## orthorhombic In1 Pd2 (space group Pnma)
r²SCAN results
cell volume (Z = 4): 199.1 Å³
volume per atom: 16.59 Å³

## orthorhombic Al2 Lu1 Ni1 (space group Cmcm)
SevenNet-l3i5 (machine-learned potential) results
cell volume: 273.3 Å³
number of formula units Z: 4
volume per atom: 17.08 Å³

## ThRuBN (space group P4/nmm)
r²SCAN results
cell volume (Z = 2): 109.8 Å³

## monoclinic Ag1 Ba1 I3 (space group C2/m)
r²SCAN+D4 results
cell volume (Z = 4): 815.9 Å³

## monoclinic Ba1 Co1 Cr1 F7 (space group C2/c)
PBE+U results
cell volume: 572.8 Å³
number of atoms in the cell: 40

## HfCo2Si2 (space group I4/mmm)
SevenNet-0 (machine-learned potential) results
cell volume (10 atoms): 133.8 Å³
volume per atom: 13.38 Å³

## cubic Ca1 O6 Sn2 Sr1 (space group Fm-3m)
GGA-PBEsol results
cell volume: 529.1 Å³
number of formula units Z: 4
volume per atom: 13.23 Å³

## cubic perovskite cesium europium trichloride
r²SCAN+rVV10 results
cell volume (5 atoms): 173.8 Å³